DFT results

γ′-Fe4N was studied in hybrid DFT (HSE06), where its volume of the unit cell equals 55.44 Å³ and its number of formula units Z equals 1.